DFT results

Calculations on ZnBaPF (space group P4/nmm) with HSE06 (remark: with a line 85% as strong at 225 cm⁻¹) yield a frequency of the strongest Raman line in HSE06 of 200 cm⁻¹.